Computed values

* monoclinic Pb₂ZrSnO₆ (No. 6): r2SCAN meta-GGA cell volume (10 atoms) 142.7 Å³
* tetragonal Fe₆ZnGe (No. 123): GAM unit-cell volume (8 atoms) 99.94 Å³
* cubic Co₂AlB (No. 225): r2SCAN meta-GGA unit cell volume (16 atoms) 149.4 Å³, volume per atom 9.340 Å³
* L12 Ni3Fe (Pm-3m): DFT (PBE) conventional cell volume (4 atoms) 44.46 Å³
* trigonal NaPdO₆Br (No. 149): DFT-LDA cell volume V (9 atoms) 105.1 Å³
* orthorhombic FeCoPt (No. 74): r2SCAN meta-GGA unit cell volume 152.6 Å³, number of atoms in the cell 12, volume per atom 12.72 Å³
* spinel CoRh₂O₄: CHGNet 0.3.0 (machine-learned potential) volume of the conventional unit cell (56 atoms) 640.8 Å³, volume per atom 11.44 Å³
* tetragonal Ti₂CoCu (No. 123): PET-OMat-S (machine-learned potential) conventional cell volume 55.27 Å³, number of formula units Z 1
* Cd2AsP (Pca21): HSE06 hybrid DFT unit cell volume 364.3 Å³, number of formula units Z 4
* monoclinic RuPS (No. 14): r2SCAN meta-GGA volume of the unit cell 180.4 Å³, number of formula units Z 4, volume per atom 15.03 Å³
* Fe6Al2N (P4/mmm): MACE-MPA-0 (machine-learned potential) cell volume V (9 atoms) 98.93 Å³
* rhombohedral Ge₄SiC₅ (No. 160): r2SCAN+rVV10 unit cell volume (hexagonal axes) 376.5 Å³, number of formula units Z 3, volume per atom 12.55 Å³
* Zr2Nb2SnGe (Cmcm): PET-OMat-S (machine-learned potential) volume of the unit cell 484.6 Å³, number of formula units Z 4
* Tl4OBr2 (P21/m): r2SCAN+rVV10 cell volume V 414.0 Å³, number of atoms in the cell 14
* trigonal Ta₂NbMn₃ (No. 164): r2SCAN meta-GGA cell volume 84.90 Å³, number of atoms in the cell 6, volume per atom 14.15 Å³
* zinc-blende InAs (F-43m): HSEsol cell volume 221.0 Å³, number of formula units Z 4
* LiFe6Ga4 (R-3m): DFT (PBEsol) cell volume (hexagonal axes) 418.1 Å³, number of formula units Z 3, volume per atom 12.67 Å³
* tetragonal YPd₂Zn₄ (No. 136): r2SCAN meta-GGA volume of the conventional unit cell (14 atoms) 232.3 Å³, volume per atom 16.59 Å³
* orthorhombic NbCoRu (No. 74): r2SCAN meta-GGA cell volume (Z = 4) 170.9 Å³, volume per atom 14.24 Å³
* orthorhombic V₂W₂CN₃ (No. 25): PET-OMAD-S (machine-learned potential) cell volume V (Z = 1) 74.98 Å³, volume per atom 9.372 Å³
* cubic Ni₇Ag (No. 225): DFT (PBEsol) unit-cell volume (Z = 4) 357.8 Å³
* cubic La₃Cu₃Sb₄ (No. 220): r2SCAN meta-GGA cell volume V 967.2 Å³, number of formula units Z 4, volume per atom 24.18 Å³
* rhombohedral Rb₃VSeTe₃ (No. 160): DFT (PBEsol) cell volume (hexagonal axes, 24 atoms) 930.5 Å³
* trigonal Mg₃Ir₂ZnSi₂ (No. 156): r2SCAN meta-GGA cell volume V 128.3 Å³, number of atoms in the cell 8